We ran HSE06 on the (010) surface plane of silicon(IV) oxide (SiO2) (P-1, No. 2) (outermost layer O, subsurface Si, from the bulk band edges) and found that its E_vac − E_CBM is 3.07 eV. As measured, SiO2 (phase not stated) has a surface electron affinity of 0.9 eV.

When hexagonal titanium diboride (+2.4% equibiaxial strain in (10-10)) is calculated with HSE06, the wavenumber of the lowest-lying optical phonon at the Brillouin zone centre (negative if imaginary) is 490.1 cm-1.

When MgLu2N (P63/mmc) (on the lattice of MgSc2N) is calculated with TASK, the mean density of states in a window of roughly ±0.2 eV centred on EF is 0.795 states/eV per atom.

When BaAg3Si (I4mm) is calculated with r²SCAN, the ⟨V_Bader⟩(Ba) is 26.2 Å3, the ⟨V_Bader⟩(Ag) is 23.1 Å3 and the ⟨V_Bader⟩(Si) is 20.4 Å3.

We ran r2SCAN with hybrid band edges on the a-Hf0.6Si0.4O2/4H-SiC interface (remark: a learned potential made the glass; this method failed a lab check: barrier for electrons) and found that its conduction band offset (Hf0.6Si0.4O2 relative to 4H-SiC) is 1.78 eV.

We ran r²SCAN on lead aluminate (PbAl2O4) (Ama2, No. 40) (at 300 kelvin) and found that its lattice thermal conductivity along the a axis within a single 100 nm grain is 1.8 W/(m·K), its lattice thermal conductivity κL of an individual 100 nm crystallite along the b axis is 2.6 W/(m·K) and its c-axis κph within one 100 nm crystallite is 1.8 W/(m·K).

We ran r²SCAN on YAu2Si (Cmcm) and found that its intraband plasma frequency is 3.83 eV, its rms band velocity at the Fermi level is 5.50 ×10⁵ m/s, its ρ0 × λ is 19.8 ×10⁻¹⁶ Ω m², its smallest intraband plasma frequency is 2.94 eV, its maximum plasma frequency is 4.93 eV and its ρλ along the most favorable axis is 12.9 ×10⁻¹⁶ Ω m².

When Al2TeSe4 (I4/m) is calculated with HSE06+D3, the calculated smallest direct band-gap energy Eg,dir is 2.60 eV, the bandgap calculated with spin–orbit coupling (SOC) is 2.11 eV, the crystal density is 4.91 g/cm³ and the formation energy ΔEcp relative to the most competing phases is 13 meV/atom.

We ran r²SCAN on intermetallic NbSnBi (Fddd, No. 70) and found that its B0 is 101 GPa.

We ran r²SCAN on crystalline TaAlN2 in contact with a-HfO2 (remark: a learned potential made the glass) and found that its Φm,vac (separated metal slab) is 3.682 eV and its unrelaxed interfacial separation energy per unit area is 3.387 J m-2.

When ZnSiSb2 (I-42d) is calculated with HSE06, the calculated Eg is 1.18 eV.

When thallium indium iodide (TlIn2I3) (P-3m1, No. 164) is calculated with HSE06, the calculated Eg is 1.48 eV.

When Sc2CF2 (P-3m1, No. 164) (at 300 kelvin) is calculated with r2SCAN+rVV10, the κL,a is 13 W/(m·K), the b-axis lattice thermal conductivity is 13 W/(m·K) and the κL,c is 5.1 W/(m·K).

When zirconium monogermanide (ZrGe) (Cmcm, No. 63) is calculated with r²SCAN, the Re εr at 633 nm wavelength is 3.8 and the optical dielectric constant (imaginary part, 633 nm) is 19.

We ran MACE-MPA-0 (machine-learned potential) on yttrium platinum germanide (YPtGe) (P6_3mc, No. 186) and found that its polycrystalline shear modulus in the Voigt-Reuss-Hill approximation is 42.09 GPa, its polycrystalline Young's modulus (Hill) is 111.8 GPa, its elastic constant C11 is 190.6 GPa, its elastic constant C12 is 117.1 GPa, its elastic constant C13 is 74.54 GPa and its elastic constant C33 is 118.1 GPa.

We ran r²SCAN on chromium manganese iron antimonide (CrMnFeSb) (F-43m, No. 216) and found that its Cr 3d partial density of states at the Fermi level per eV per Cr atom is 0.36, its Mn 3d partial density of states at the Fermi level per eV per Mn atom is 0.034, its Fe 3d partial density of states at the Fermi level per eV per Fe atom is 0.54, its Sb 5s partial density of states at the Fermi level per eV per Sb atom is 0.018 and its Sb 5p partial density of states at the Fermi level per eV per Sb atom is 0.078.

When NiCu3 (Pm-3m) is calculated with r²SCAN, the λ is 0.10, the share of the total EPC constant due to the three lowest-frequency phonon branches is 36 %, the Tc is 0.00 K, the anisotropic superconducting transition temperature is 0.00 K, the γ (with electron-phonon mass enhancement) is 4.8 mJ/(K² mol of formula units) and the Fermi-level density of states g(EF) summed over spin is 0.46 per eV per atom.

When palladium platinum selenide (PdPtSe2) (P-4m2, No. 115) is calculated with r²SCAN, the volume-normalized absorption cross section of a small nanosphere in water (400–700 nm) is 11 μm²/μm³ and the volume-normalized absorption cross section of a small nanosphere in water (700–1350 nm) is 1.7 μm²/μm³.

We ran r²SCAN on BiBaO2I (Cmcm, No. 63) (at 600 kelvin) and found that its κL,a is 1.4 W/(m·K), its b-axis lattice thermal conductivity is 0.48 W/(m·K) and its κL,c is 2.3 W/(m·K).

We ran HSE06 on V_{Ta}^{0} in tantalum cobalt boride (TaCo2B4) (Immm, No. 71) (35-atom host supercell) and found that its mean density of states in a window of roughly ±0.4 eV centred on EF is 0.207 states/eV per atom.

When the 193Ir Mössbauer spectrum of intermetallic TiIr2Al8 (Immm, No. 71) is calculated with r²SCAN, the Ir IS vs. Ir metal is 0.50 mm/s.

We ran HSE06 on the Mg_{Si}–Mg_{Si} pair in 4H-carborundum (remark: Mg_Si–Mg_Si can rearrange into a lower defect) and found that its (−2/−3) level relative to the valence band maximum is 1.44 eV and its (−2/−3) level's depth below the conduction band minimum is 1.70 eV.

We ran r2SCAN+rVV10 on C36H28Fe3N10S2 (P-1) and found that its calculated smallest direct band-gap energy Eg,dir is 1.64 eV.

When intermetallic Ba3ZnGa2 (Cmmm, No. 65) is calculated with r²SCAN, the intraband plasma frequency is 3.95 eV, the rms band velocity at the Fermi level is 5.20 ×10⁵ m/s, the ρ0 × λ is 17.8 ×10⁻¹⁶ Ω m², the smallest intraband plasma frequency is 3.47 eV, the maximum plasma frequency is 4.38 eV and the ρλ along the most favorable axis is 14.5 ×10⁻¹⁶ Ω m².

We ran HSE06 on intermetallic CoPt5 (C2/m, No. 12) (16 GPa) and found that its mean atomic volume is 14.0 Å3/atom.

When copper oxoselenite-II (at 300 kelvin) is calculated with r²SCAN, the phonon frequency at 50% of cumulative κ_lat (grain size 100 nm) is 56 cm-1 and the phonon frequency at 90% of cumulative κ_lat (grain size 100 nm) is 213 cm-1.

When V_{Ti} in Ti3O3N2 (Cmcm, No. 63) (Wyckoff 4c, x = 0, y = 0.2, z = 0.25, at equilibrium with the competing phases the host would decompose into) is calculated with r2SCAN with HSE06 band edges (remark: further charges may be stable), the defect formation energy of the +2 charge state for EF at the valence band edge is 0.89 eV, the defect formation energy of the +1 charge state for EF at the valence band edge is 2.69 eV, the defect formation energy of the 0 charge state for EF at the valence band edge is 4.28 eV, the defect formation energy of the -1 charge state for EF at the valence band edge is 6.40 eV and the defect formation energy of the -4 charge state for EF at the valence band edge is 11.12 eV.

When barium yttrium copper selenide (BaYCuSe3) (Cmcm, No. 63) is calculated with r2SCAN + spin-orbit coupling, the spin-orbit splitting energy Δ0 of the valence band is 0.21 eV, the spin splitting of the valence band is 0.00 meV, the spin-splitting parameter α of the valence band is 0.00 eV Å, the spin-orbit-induced spin splitting in the conduction band is 0.00 meV and the k-linear conduction-band spin-splitting coefficient is 0.00 eV Å.

When barium erbium bismuth oxide (Ba2ErBiO6) (C2/m, No. 12) is calculated with r2SCAN shifted to the HSE06 gap, the long-wavelength refractive index is 2.03, the optical dielectric constant is 4.11, the n at 589 nm is 2.08, the optical anisotropy Δn in the long-wavelength limit is 0.011, the birefringence Δn at 589 nm is 0.012 and the Abbe number is 26.

When strontium aluminum nitride (Sr3Al2N4) (Pnna, No. 52) is calculated with r²SCAN, the constant-volume specific heat capacity at 298 K is 0.466 kJ/(kg K).

We ran r²SCAN on Ti4ZnInO2 (P-6m2) and found that its average Bader charge of Ti is 1.23 e, its average Bader charge of Zn is -1.00 e, its average Bader charge of In is -0.84 e and its average Bader charge of O is -1.54 e.

When Tc2O3Br4 (C2/m, No. 12) is calculated with r2SCAN+rVV10, the 4d orbital population per Tc atom (occupied states) is 4.9, the normalized first moment of the occupied Tc 4d projected density of states about EF is -4.28 eV, the 2p orbital population per O atom (occupied states) is 4.7, the normalized first moment of the occupied O 2p projected density of states about EF is -5.16 eV, the 4p orbital population per Br atom (occupied states) is 5.2 and the normalized first moment of the occupied Br 4p projected density of states about EF is -2.66 eV.